Computed values

Cs2KSmCl6 (Fm-3m)
functional: r2SCAN+rVV10
mean Bader basin volume (Cs): 43.3 Å³
mean Bader basin volume (K): 18.7 Å³
mean Bader basin volume (Sm): 16.7 Å³
mean Bader basin volume (Cl): 37.4 Å³

YPd2P2 (I4/mmm)
functional: r2SCAN meta-GGA
mean Bader basin volume (Y): 14.9 Å³
mean Bader basin volume (Pd): 16.8 Å³
mean Bader basin volume (P): 16.9 Å³